DFT results

[PET-OMat-S (machine-learned potential)] Cu3Au-type VPt3: cell volume (Z = 1) = 60.10 Å³
[r²SCAN] AuCu3-type PuPb3: volume of the conventional unit cell (Z = 1) = 115.0 Å³
[r²SCAN] ordered Hf0.5Zr0.5H2 in P4/mmm, #123: unit-cell volume = 53.11 Å³, number of atoms in the cell = 6
[r²SCAN] MgSi2O5 in Cmme, #67: unit cell volume = 468.5 Å³, number of formula units Z = 4